{"compound": "Na2MnZr2S6", "space_group": "C2/m", "method": "r2SCAN", "largest sphere-integrated spin magnetic moment [μB]": 4.35}
{"compound": "intermetallic Co4Ga3Al", "space_group": "P4/mmm, #123", "method": "r2SCAN", "largest sphere-integrated spin magnetic moment [μB]": 0.71}
{"compound": "AgHfTeO6", "space_group": "C2/c", "method": "r2SCAN", "largest sphere-integrated spin magnetic moment [μB]": 0.47, "energy difference E_non-AM − EAM between the most stable non-altermagnetic and altermagnetic orders [meV per magnetic atom]": -0.8}
{"compound": "intermetallic W2FeNi6", "space_group": "C2/m, #12", "method": "r2SCAN", "largest sphere-integrated spin magnetic moment [μB]": 2.14}
{"compound": "francium ytterbium selenide (FrYbSe2)", "space_group": "R-3m, #166", "method": "r2SCAN+rVV10", "largest sphere-integrated spin magnetic moment [μB]": 0.68}
{"compound": "magnesium zinc manganese oxide (Mg2ZnMnO4)", "space_group": "I-42m, #121", "method": "r2SCAN+U", "largest sphere-integrated spin magnetic moment [μB]": 4.03}
{"compound": "La2MnPt4Ge3", "space_group": "P-4m2", "method": "r2SCAN", "largest sphere-integrated spin magnetic moment [μB]": 3.92}
{"compound": "strontium silver chromium telluride (SrAgCrTe3)", "space_group": "P21/m, #11", "method": "r2SCAN+rVV10", "largest sphere-integrated spin magnetic moment [μB]": 3.24}
{"compound": "NbMnAl", "space_group": "Imma", "method": "r2SCAN", "largest sphere-integrated spin magnetic moment [μB]": 3.09, "energy difference E_non-AM − EAM between the most stable non-altermagnetic and altermagnetic orders [meV per magnetic atom]": -31}
{"compound": "Ti2O3", "space_group": "Cm", "method": "r2SCAN+U", "largest sphere-integrated spin magnetic moment [μB]": 0.66}
{"compound": "calcium silver fluoride (CaAgF5)", "space_group": "P-1, #2", "method": "r2SCAN", "largest sphere-integrated spin magnetic moment [μB]": 0.97}
{"compound": "CaLa3Fe4O12", "space_group": "Pm", "method": "r2SCAN+U", "largest sphere-integrated spin magnetic moment [μB]": 3.81, "energy difference E_non-AM − EAM between the most stable non-altermagnetic and altermagnetic orders [meV per magnetic atom]": -28}
{"compound": "intermetallic Zr2FeCo3", "space_group": "P63/mmc, #194", "method": "r2SCAN", "largest sphere-integrated spin magnetic moment [μB]": 2.77, "energy difference E_non-AM − EAM between the most stable non-altermagnetic and altermagnetic orders [meV per magnetic atom]": -128}
{"compound": "thallium cerium bismuth selenide (Tl4CeBi3Se8)", "space_group": "R-3m, #166", "method": "r2SCAN+rVV10", "largest sphere-integrated spin magnetic moment [μB]": 1.01}
{"compound": "titanium manganese gallium carbide (TiMn2GaC2)", "space_group": "P63/mmc, #194", "method": "r2SCAN", "largest sphere-integrated spin magnetic moment [μB]": 2.25, "average spin splitting within 1 eV below the valence band maximum [eV]": 0.016, "average spin splitting within 1 eV above the conduction band minimum [eV]": 0.014, "largest transport spin polarization [%]": 0.0, "energy difference E_non-AM − EAM between the most stable non-altermagnetic and altermagnetic orders [meV per magnetic atom]": 34}
{"compound": "zinc manganese oxide (ZnMnO2)", "space_group": "I-42d, #122", "method": "r2SCAN+U", "largest sphere-integrated spin magnetic moment [μB]": 4.01, "average spin splitting within 1 eV below the valence band maximum [eV]": 0.018, "average spin splitting within 1 eV above the conduction band minimum [eV]": 0.00, "energy difference E_non-AM − EAM between the most stable non-altermagnetic and altermagnetic orders [meV per magnetic atom]": 22}